* ordered In0.25Al0.75P (Amm2, #38): DFT (LDA) unit cell volume 338.0 Å³, number of atoms in the cell 16
* RbBa3SrFe4TaO13 (P63mc): DFT (r2SCAN) unit cell volume (Z = 2) 700.1 Å³
* WMo2 (P4/mmm): rMS-RPBEl unit cell volume (Z = 2) 94.00 Å³, volume per atom 15.67 Å³
* Hf1 Na1 Se4 V1 (Cm, #8): r2SCAN+rVV10 unit cell volume 341.5 Å³, number of formula units Z 2, volume per atom 24.39 Å³
* Na6SrSnO6 (R3): r2SCAN+rVV10 unit cell volume (hexagonal axes, 42 atoms) 573.3 Å³, volume per atom 13.65 Å³
* Co2 Cu1 O4 Pt1 (P2/m, #10): DFT (PBEsol) unit cell volume (8 atoms) 78.92 Å³
* Cs1 Cu2 Rb1 Se2 (Amm2, #38): r2SCAN+rVV10 unit cell volume 405.2 Å³, number of atoms in the cell 12
* In1 Pt2 Zn1 (Cmcm, #63): DFT (LDA) unit cell volume (16 atoms) 247.0 Å³